ScZnAsO in No. 129; PET-MAD-S 1.6 (machine-learned potential); cell volume V 124.5 Å³; number of atoms in the cell 8
Sb₄Se₄BrCl₃ in No. 156; r2SCAN+D3(BJ); cell volume V 343.7 Å³; number of atoms in the cell 12; volume per atom 28.64 Å³
W₂CoBeSi₂ in No. 40; r2SCAN; cell volume V 280.8 Å³; number of atoms in the cell 24
Y₃Co₂In₃ in No. 189; HISS; cell volume V (Z = 1) 173.3 Å³; volume per atom 21.66 Å³
YAuO₂ in No. 194; r2SCAN; cell volume V 132.0 Å³; number of atoms in the cell 8
Lu₂PbI₂ in No. 166; optB88-vdW; cell volume V (hexagonal axes) 519.6 Å³; number of formula units Z 3
Ge₂HfSnO₆ in No. 123; MACE-MPA-0 (machine-learned potential); cell volume V 135.8 Å³; number of formula units Z 1
LiInGeS₄ in No. 82; r2SCAN+rVV10; cell volume V (14 atoms) 312.6 Å³